Simulation summary

1. Hf4IrAu (P4/mmm): r2SCAN meta-GGA plasma frequency 3.69 eV, vF,rms 4.43 ×10⁵ m/s, product of resistivity and mean free path 17.3 ×10⁻¹⁶ Ω m², ωp,min 2.52 eV, largest principal value of ωp 4.16 eV, resistivity scaling figure of merit ρλ for the best axis 13.6 ×10⁻¹⁶ Ω m²
2. cubic Zn4MoTa (F-43m, no. 216): r2SCAN meta-GGA plasma frequency 3.45 eV, vF,rms 3.96 ×10⁵ m/s, product of resistivity and mean free path 18.1 ×10⁻¹⁶ Ω m²
3. orthorhombic Zn4YbCa (Imm2, no. 44): r2SCAN meta-GGA plasma frequency 3.84 eV, vF,rms 4.29 ×10⁵ m/s, product of resistivity and mean free path 15.4 ×10⁻¹⁶ Ω m², ωp,min 3.57 eV, largest principal value of ωp 4.33 eV, resistivity scaling figure of merit ρλ for the best axis 13.1 ×10⁻¹⁶ Ω m²
4. NiPd2Zn9 (P-1): r2SCAN meta-GGA plasma frequency 6.55 eV, vF,rms 8.90 ×10⁵ m/s, product of resistivity and mean free path 10.8 ×10⁻¹⁶ Ω m², ωp,min 5.48 eV, largest principal value of ωp 7.22 eV, resistivity scaling figure of merit ρλ for the best axis 9.37 ×10⁻¹⁶ Ω m²